DFT results

crystal, symmetry, system, method, remark, mean electron effective mass [m_e]
K2AgVSe4, Fddd, -, r²SCAN+rVV10, -, 4.30
CsNaOsO4, I-4, -, DFT (PBEsol), -, 3.55
Ge(SO4)2·2H2O, P21/c, -, r²SCAN+rVV10, -, 0.87
BaSnTeO6, P-31c, -, r2SCAN meta-GGA, -, 0.47
Ca4As3, Pbam, -, r²SCAN+rVV10, -, 0.59
Zn3Fe3(AsO4)4, P2_1/c, -, r²SCAN+U, -, 0.39
K3Cr(O2)4, I-42m, -, r2SCAN meta-GGA, -, 13.00
Sn2InSbTe5, P2_1, "two-dimensional crystal, 2 layers", r2SCAN meta-GGA, "doubtful: differences from other cells or methods may come from unequal k-meshes, smearings or other settings", 0.41
Rb2NbBr4Cl2, I4/mmm, -, r²SCAN+rVV10, -, 1.90
K2Li2CdF6, C2/m, -, r2SCAN meta-GGA, -, 0.65
ordered Mg0.5Hg0.5S, Pmn2_1, -, DFT (PBEsol), -, 0.15
CsBeP, C2/m, -, r²SCAN+rVV10, -, 0.76
Li2ZnBr2I2, P1, +2% uniaxial strain along [010], SG4, -, 0.38
Ca4PbBi2O2, Pmm2, -, HLE17, -, 0.29
Lu2ZnPtO6, C2/m, -, HSE06 hybrid DFT, doubtful: two programs disagree under PBEsol, 1.51
SrPb2Te2Se, Immm, -, DFT-LDA, -, 0.18
In4SnTe4, Pa-3, -, r2SCAN meta-GGA, -, 0.11
Li2Mg5H12, C2/m, -, r2SCAN meta-GGA, -, 0.47
CuInHfSe3, P21/m, -, r2SCAN meta-GGA, -, 0.70
CaIn2CrF6, Pmmn, -, r²SCAN+U, -, 0.61
Mg3(BO3)2, R-3c, -, r2SCAN meta-GGA, -, 0.46
layered LiNbO2, -, -2.4% uniaxial strain along [11-20], HSE06 hybrid DFT, -, 1.30
C6FCl2N3O6, C2, at 1.5 GPa, rVV10, -, 3.39
Cr2S3, P-1, -, r2SCAN meta-GGA, -, 2.00